Computed values

Within DFT-r2SCAN, Ta5CrMn4 in P4/mmm is found to have a R at λ = 450 nm of 59 %, a R at λ = 550 nm of 57 %, a R at λ = 633 nm of 56 % and a R at λ = 650 nm of 56 %.
FrMnF₄·2H₂O in No. 15 was studied in r2SCAN+U, where its Mn local moment equals 3.29 Bohr magnetons.
Within DFT-HSE06, Sc substituting for Mo in a sheet of WMoS4 (1 in 6) (remark: doubtful: it includes the strain energy of another functional's geometry) is found to have a substitution energy of 0.66 eV.
Within r2SCAN+rVV10, Br₆PaSn in No. 12 is found to have a zz component of the Sn electric-field-gradient tensor in its principal axis system of 4.61 ×10²¹ V/m² and an EFG asymmetry parameter η at the Sn site of 0.48.
Within r2SCAN+SOC, holes in elemental selenium in No. 20 is found to have a peak thermoelectric power factor per relaxation time at 300 K for a thermopower magnitude of 100 μV/K or more of 21 ×10¹⁰ W/(m K² s).
Within DFT-r2SCAN, Ga₂NiZn₈ in No. 12 is found to have a R at λ = 450 nm of 74 %, a R at λ = 550 nm of 70 %, a R at λ = 633 nm of 70 % and a R at λ = 650 nm of 70 %.
InS₂SbSe in No. 11 was studied in r2SCAN+rVV10, where its 11 component of the elastic stiffness tensor in Voigt notation equals 45.2 GPa, its 12 component of the elastic stiffness tensor in Voigt notation equals 8.6 GPa, its 13 component of the elastic stiffness tensor in Voigt notation equals 13.4 GPa, its 22 component of the elastic stiffness tensor in Voigt notation equals 82.2 GPa, its 23 component of the elastic stiffness tensor in Voigt notation equals 11.2 GPa and its 33 component of the elastic stiffness tensor in Voigt notation equals 43.1 GPa.
HfNbCS in P63mc was studied in MACE-MPA-0 (machine-learned potential), where its mean atomic volume equals 14.2 Å³/atom.
AsCd₂P₃Si₂ in No. 5 was studied in DFT-PBEsol (remark: doubtful), where its relative permittivity ε_r (electronic contribution, averaged over directions) equals 11.64 and its isotropically averaged refractive index n(λ → ∞) equals 3.412.
NiTi₂V₂ in No. 139 was studied in DFT-r2SCAN, where its absolute value of the nuclear quadrupole coupling constant of vanadium equals 3.32 MHz, its highest V NQR frequency equals 0.711 MHz, its zz component of the Ni electric-field-gradient tensor in its principal axis system equals -2.53 ×10²¹ V/m², its EFG asymmetry parameter η at the Ni site equals 0.51, its absolute value of the nuclear quadrupole coupling constant of nickel equals 9.91 MHz and its highest Ni NQR frequency equals 5.16 MHz.
Within DFT-r2SCAN, C₂SbV₄Zn in No. 187 is found to have a n(V 3d) per atom summed over filled states of 4.0, a centre of gravity of the occupied V 3d states with respect to the Fermi energy of -2.46 eV, a n(Zn 3d) per atom summed over filled states of 10, a centre of gravity of the occupied Zn 3d states with respect to the Fermi energy of -6.95 eV, a n(C 2p) per atom summed over filled states of 3.4 and a centre of gravity of the occupied C 2p states with respect to the Fermi energy of -4.46 eV.
AgLuO₂ in No. 194 was studied in DFT-r2SCAN, where its electron DOS mass m_de equals 0.59 mₑ, its conduction band effective density of states N_c at 300 K equals 1.1e+19 cm⁻³, its CB1–CB2 separation equals 1.23 eV, its effective mass of a hole (m*_h) equals 2.1 mₑ, its valence band DOS mass equals 7.5 mₑ and its N_v at 300 K equals 5.2e+20 cm⁻³.